Within r²SCAN, Ti2BiAgO6 (R3) is found to have a volume of the unit cell (hexagonal axes, Z = 3) of 358.2 Å³.
Within DFT-LDA, CdTe is found to have a volume of the unit cell of 265.0 Å³ and a number of atoms in the cell of 8.
Within r²SCAN, Pu4MnFe3Si4 (P-42m) is found to have a volume of the unit cell of 213.6 Å³ and a number of formula units Z of 1.
CdI2-type HfSe2 was studied in r²SCAN, where its volume of the unit cell (3 atoms) equals 79.68 Å³ and its volume per atom equals 26.56 Å³.
Ga4TeSe2S (P2/m) was studied in PBE+D3(BJ), where its volume of the unit cell (16 atoms) equals 404.0 Å³.
HfIr (Cmmm) was studied in r2SCAN+SOC, where its volume of the unit cell equals 138.5 Å³, its number of formula units Z equals 4 and its volume per atom equals 17.31 Å³.
NiMgK2F6 (Fm-3m) was studied in r2SCAN+U, where its volume of the unit cell equals 510.0 Å³, its number of atoms in the cell equals 40 and its volume per atom equals 12.75 Å³.
Within GGA-PBEsol, V2Zr2Si3 (C2/m) is found to have a volume of the unit cell of 218.4 Å³, a number of formula units Z of 2 and a volume per atom of 15.60 Å³.
Ga2InZnLa (Imm2) was studied in BLYP, where its volume of the unit cell equals 237.8 Å³ and its number of atoms in the cell equals 10.
Within GGA-PBEsol, Ti3NbSi2Ge2 (Pmmm) is found to have a volume of the unit cell (8 atoms) of 121.5 Å³ and a volume per atom of 15.19 Å³.
Within rVV10, CdI2 (R-3m) is found to have a volume of the unit cell (hexagonal axes) of 657.8 Å³ and a number of formula units Z of 6.
Within r²SCAN, Cs2Rb2AgAuP2 (C2) is found to have a volume of the unit cell of 532.2 Å³, a number of formula units Z of 2 and a volume per atom of 33.26 Å³.
Within AM05, orthorhombic LaScO3 (Pnma) is found to have a volume of the unit cell (Z = 4) of 262.2 Å³ and a volume per atom of 13.11 Å³.
B2 TlCa was studied in r2SCAN+rVV10, where its volume of the unit cell equals 56.18 Å³ and its number of formula units Z equals 1.
Within r2SCAN+rVV10, Ni3B (I-4) is found to have a volume of the unit cell (Z = 8) of 287.2 Å³ and a volume per atom of 8.976 Å³.
Within r²SCAN, ZnPdRuCa2 (Imm2) is found to have a volume of the unit cell (10 atoms) of 206.9 Å³.
Within GGA-PBEsol, PbNb6TaZr2 (P4/mmm) is found to have a volume of the unit cell (10 atoms) of 190.0 Å³ and a volume per atom of 19.00 Å³.
Within r2SCAN+rVV10, ZrSe2 (P-3m1) is found to have a volume of the unit cell (Z = 1) of 77.09 Å³.
Hg2CdC3N6 (C2/m) was studied in GGA-PBEsol, where its volume of the unit cell (Z = 2) equals 327.9 Å³ and its volume per atom equals 13.66 Å³.
Within HISS, In2CuAg (P-6m2) is found to have a volume of the unit cell of 77.88 Å³, a number of atoms in the cell of 4 and a volume per atom of 19.47 Å³.
Within r²SCAN, Hf2TiNiPd3As4 (Pm) is found to have a volume of the unit cell of 187.8 Å³ and a number of formula units Z of 1.
Within GGA-PBEsol, Cu2LuGeP (I4mm) is found to have a volume of the unit cell (Z = 2) of 151.3 Å³ and a volume per atom of 15.13 Å³.
Within r2SCAN+D3(BJ), NbTi3Se8 (P-6m2) is found to have a volume of the unit cell (12 atoms) of 260.5 Å³ and a volume per atom of 21.71 Å³.
Ba2CoLiN (P4/mmm) was studied in HSE, where its volume of the unit cell (5 atoms) equals 119.9 Å³.